HSE predicts that KAsClF3 in P-1 has a computed E_g^dir of 5.89 eV and a computed E_g (with SOC) of 5.76 eV. HSE predicts that CsAg2Sc3Te6 in C2/m has a computed E_g^dir of 1.31 eV, a computed E_g (with SOC) of 0.73 eV and a computed direct gap E_g,dir with spin-orbit coupling included of 1.17 eV.